Within rVV10, a 2D sheet of ordered PdSe0.5S1.5 in Pc, No. 7 (1-layer) is found to have an energy of cleavage of 0.53 J/m2.
hafnium manganese cobalt silicide (Hf6MnCo9Si2) in P-3m1, No. 164 (double counting: fixed, bands: pbesol, kelvin: 600) was studied in PBEsol+DMFT at 600 K with a fixed double counting, paramagnetic, where its DMFT spectral gap in the paramagnetic state equals 0.0 eV, its DMFT mass enhancement equals 1.47, its DMFT-calculated electronic heat capacity coefficient per f.u. equals 51.4 mJ/(mol K²), its long-lived local magnetic moment (DMFT) equals 1.16 μ_B and its DMFT instantaneous local magnetic moment equals 2.33 μ_B.
Within r²SCAN, DyCsSiS4 in P212121, No. 19 is found to have a powder SHG coefficient of 0.60 pm/V, a d_max for E(2ω) ∥ E(ω) of 0.82 pm/V and a Miller's delta of 0.016 pm/V.
spinel Zr3N4 was studied in r²SCAN, where its static dielectric constant κ equals 88.2. When Zr3N4 (amorphous) is measured, the static permittivity is 36 (film, grown by atomic layer deposition).
C14H20ClN in P21, No. 4 was studied in r2SCAN+rVV10, where its 3p orbital population per Cl atom (occupied states) equals 5.7 and its centre of gravity of the occupied Cl 3p states with respect to the top of the valence band equals -0.42 eV.
Antisite Te on the S sublattice (TeS) in AlCuTeS in Cc, No. 9 was studied in DD-RSH-CAM (remark: further charges may be stable), where its (0/2-) charge transition level above the VBM equals 2.93 eV and its (0/2-) charge transition level below the CBM equals 0.05 eV.
titanium vanadium germanide (TiVGe) in I4/mmm, No. 139 was studied in MACE-MPA-0 (machine-learned potential), where its ΔHf equals -0.57 eV per atom.
indium telluride (In2Te3) in Imm2, No. 44 was studied in HSE06+D3(BJ) (remark: doubtful: it includes the strain energy of another functional's geometry), where its energy relative to the F-43m phase equals -51.25 meV/atom.
HoNaGeO4 in Pnma, No. 62 was studied in r²SCAN, where its electron band mass equals 0.44 m_0.
Within r²SCAN, the (001) face of Pd-Au compound PdAu4 in C2/m, No. 12 (Au termination above Au and Pd) is found to have a WF of 5.09 eV.
ZrCu5 on Ge(001) was studied in r²SCAN, where its interface energy equals 0.41 J/m2.
Ta2O9Se2 in P21/c, No. 14 was studied in r²SCAN, where its elastic constant C46 equals 3.3 GPa.